r²SCAN gives rhombohedral Ag₃SiO₄ (R3c) a magnetic moment of 0.91 μB/formula unit.
r²SCAN predicts that monoclinic Sr₂PtCu (P2₁/m) has a magnetic moment of 0.00 μB/formula unit.
r²SCAN predicts that tetragonal Y₂Mn₃FeSi₄ (P-4m2) has a magnetic moment of 7.69 μB/formula unit.
r²SCAN predicts that tetragonal KNaO (I4₁22) has a magnetic moment of 0.00 μB/formula unit.
r²SCAN gives orthorhombic CaTm₂O₄ (Pnma) (remark: 4f moments left out) a magnetic moment of 0.00 μB/formula unit.
r²SCAN gives tetragonal TcMnAs (P4/nmm) a magnetic moment of 0.00 μB/formula unit.
AM05 gives L10 NiPt (P4/mmm) a magnetic moment of 1.08 μB/formula unit.
r2SCAN+U predicts that orthorhombic Ba₂BiCoO₅ (Cmc2₁) has a magnetic moment of 0.00 μB/formula unit.
GGA-PBEsol predicts that tetragonal NbRuCo₃Cu₃ (P-4m2) (remark: another spin order may be lower) has a magnetic moment of 3.62 μB/formula unit.
r²SCAN predicts that cubic DyHgPb (F-43m) (remark: another spin order may be lower) has a magnetic moment of 4.54 μB/formula unit.
GGA-PBEsol predicts that L10 AlMn (remark: other calculations of this phase find no net moment) has a magnetic moment of 2.41 μB/formula unit.
r²SCAN predicts that tetragonal LiLa₅S₈ (I-4) has a magnetic moment of 0.00 μB/formula unit.